In₄Ni₄BiSb₃ (No. 215) by LDA -> cell volume V 237.0 Å³, number of formula units Z 1